Q: What does r2SCAN meta-GGA give for Sr11Ir4O24 (space group I41/a)?
A: The heat capacity at constant volume (50 K) is 187 J/(mol K), the heat capacity at constant volume (100 K) is 406 J/(mol K), the heat capacity at constant volume (200 K) is 667 J/(mol K), the heat capacity at constant volume (298 K) is 796 J/(mol K), the heat capacity at constant volume (600 K) is 920 J/(mol K) and the heat capacity at constant volume (1000 K) is 952 J/(mol K).

Q: What does r²SCAN+rVV10 give for tetragonal La2GeSe (space group No. 123)?
A: The energy above the convex hull is 0.0 meV atom⁻¹, the cohesive energy (E_coh) is 5.50 eV per atom, the total density of states (TDOS) at E_F is 0.23 per eV per atom, the γ_band is 2.16 mJ/(mol K²) and the theoretical density is 6.09 g/cm3.

Task: estimate the r2SCAN meta-GGA result for trigonal SrPt2CuSi2 (space group No. 164).
Answer: energy above the convex hull 46 meV atom⁻¹, cohesive energy (E_coh) 5.19 eV per atom, total density of states (TDOS) at E_F 0.31 per eV per atom, γ_band 4.44 mJ/(mol K²), theoretical density 9.10 g/cm3 and formation energy per atom including spin-orbit coupling -0.774 eV per atom

Q: What does r2SCAN meta-GGA give for Ca2Pd3ZnGa4 (space group P-4m2)?
A: The energy above the convex hull is 35 meV atom⁻¹, the cohesive energy (E_coh) is 3.59 eV per atom, the total density of states (TDOS) at E_F is 0.46 per eV per atom, the γ_band is 10.9 mJ/(mol K²) and the theoretical density is 6.53 g/cm3.

Q: What does r2SCAN meta-GGA give for tetragonal TiGeSb (space group No. 129)?
A: The vibrational entropy S_vib at T = 50 K is 7.5 J/(mol K), the vibrational entropy S_vib at T = 100 K is 29.7 J/(mol K), the vibrational entropy S_vib at T = 200 K is 69.3 J/(mol K), the vibrational entropy S_vib at T = 298 K is 96.6 J/(mol K), the vibrational entropy S_vib at T = 600 K is 147.0 J/(mol K) and the vibrational entropy S_vib at T = 1000 K is 184.8 J/(mol K).

Task: estimate the a learned potential, harmonic, at constant volume, without any electrons' part, on a structure that the potential relaxed and DFT didn't result for Ba2BiNbO6 (space group Cmc21).
Answer: harmonic vibrational heat capacity at T = 298 K using a machine-learning force field (MLFF) 206 J/(mol K)

Task: estimate the r2SCAN meta-GGA result for hexagonal Zr4C2SeS (space group No. 187).
Answer: energy above the convex hull 2 meV atom⁻¹, cohesive energy (E_coh) 6.90 eV per atom, total density of states (TDOS) at E_F 0.17 per eV per atom, γ_band 3.12 mJ/(mol K²) and theoretical density 6.49 g/cm3

Task: estimate the r2SCAN meta-GGA result for orthorhombic Ta2Rh3 (space group No. 43).
Answer: energy above the convex hull 73 meV atom⁻¹, cohesive energy (E_coh) 6.96 eV per atom, total density of states (TDOS) at E_F 0.67 per eV per atom, γ_band 7.90 mJ/(mol K²), theoretical density 14.46 g/cm3 and formation energy per atom including spin-orbit coupling -0.521 eV per atom

Q: What does r²SCAN, harmonic give for BaCu2SnS4 (space group P3121)?
A: The upper edge divided by lower edge of the lowest-frequency gap in the r2SCAN phonon spectrum (set to 1 without a gap) is 1.09, the vibrational zero-point energy at the r²SCAN level is 32.3 meV atom⁻¹ and the harmonic vibrational entropy at 298 K from r2SCAN is 278.4 J/(mol K).

Task: estimate the PBEsol+DMFT result for TiAgGa (space group Amm2).
Answer: Sommerfeld coefficient γ 8.859 mJ/(mol K²)

Q: What does r²SCAN, harmonic, at constant volume give for TlGaTe2 (space group I4/mcm) (element: Tl)?
A: The isochoric heat capacity at 298 K from r2SCAN harmonic lattice dynamics is 97.2 J/(mol K).

Q: What does PBEsol+DMFT give for orthorhombic FeCoNiZnN (space group No. 47)?
A: The Sommerfeld coefficient γ is 74.00 mJ/(mol K²).

Q: What does r2SCAN meta-GGA give for tetragonal Pd9Cu2Te (space group No. 123)?
A: The energy above the convex hull is 50 meV atom⁻¹, the cohesive energy (E_coh) is 4.01 eV per atom, the total density of states (TDOS) at E_F is 1.00 per eV per atom, the γ_band is 28.2 mJ/(mol K²), the theoretical density is 11.2 g/cm3 and the formation energy per atom including spin-orbit coupling is -0.091 eV per atom.

Q: What does r2SCAN meta-GGA give for orthorhombic Ru2ZnSi (space group No. 63)?
A: The energy above the convex hull is 31 meV atom⁻¹, the cohesive energy (E_coh) is 5.06 eV per atom, the total density of states (TDOS) at E_F is 0.41 per eV per atom, the γ_band is 3.88 mJ/(mol K²) and the theoretical density is 9.17 g/cm3.

Task: estimate the r2SCAN meta-GGA result for rhombohedral SrNi2Zn (space group No. 166).
Answer: energy above the convex hull 0.0 meV atom⁻¹, cohesive energy (E_coh) 3.31 eV per atom, total density of states (TDOS) at E_F 0.52 per eV per atom, γ_band 4.92 mJ/(mol K²) and theoretical density 5.83 g/cm3

Task: estimate the PBEsol+DMFT result for orthorhombic Au2Ti (space group No. 63).
Answer: Sommerfeld coefficient γ 13.821 mJ/(mol K²)

Q: What does r2SCAN meta-GGA give for CaNiIn (space group Pnma)?
A: The energy above the convex hull is 47 meV atom⁻¹, the cohesive energy (E_coh) is 3.39 eV per atom, the total density of states (TDOS) at E_F is 0.55 per eV per atom, the γ_band is 3.93 mJ/(mol K²) and the theoretical density is 5.67 g/cm3.

Q: What does r²SCAN, harmonic give for cubic Tb2FeGa6 (space group No. 225)?
A: The upper edge divided by lower edge of the lowest-frequency gap in the r2SCAN phonon spectrum (set to 1 without a gap) is 1.08, the vibrational zero-point energy at the r²SCAN level is 27.4 meV atom⁻¹ and the harmonic vibrational entropy at 298 K from r2SCAN is 324.0 J/(mol K).

Q: What does r²SCAN+rVV10 give for tetragonal Ca2As (space group No. 139)?
A: The energy above the convex hull is 47 meV atom⁻¹, the cohesive energy (E_coh) is 3.63 eV per atom, the total density of states (TDOS) at E_F is 0.20 per eV per atom, the γ_band is 1.41 mJ/(mol K²) and the theoretical density is 3.19 g/cm3.

Task: estimate the r2SCAN meta-GGA result for Fe2NiGa (space group F-43m).
Answer: energy above the convex hull 28 meV atom⁻¹, cohesive energy (E_coh) 4.39 eV per atom, total density of states (TDOS) at E_F 0.41 per eV per atom, γ_band 3.88 mJ/(mol K²) and theoretical density 8.52 g/cm3

Q: What does PBEsol+DMFT give for tetragonal ZrTiZn (space group No. 107) (constrained to the ZrTiAg lattice)?
A: The Sommerfeld coefficient γ is 11.565 mJ/(mol K²).

Q: What does r2SCAN meta-GGA give for rhombohedral Ba8Sr6Ir (space group No. 148)?
A: The energy above the convex hull is 2 meV atom⁻¹, the cohesive energy (E_coh) is 2.37 eV per atom, the total density of states (TDOS) at E_F is 0.87 per eV per atom, the γ_band is 30.6 mJ/(mol K²), the theoretical density is 3.40 g/cm3 and the formation energy per atom including spin-orbit coupling is -0.080 eV per atom.

Task: estimate the PBEsol+DMFT result for hexagonal HfNi6Ge6 (space group No. 191) ((0001)-plane biaxial strain: -0.75%).
Answer: Sommerfeld coefficient γ 23.56 mJ/(mol K²)

Task: estimate the PBEsol+DMFT result for delta′-Ti2N (uniaxially strained by +2.4% along [001]).
Answer: Sommerfeld coefficient γ 3.609 mJ/(mol K²)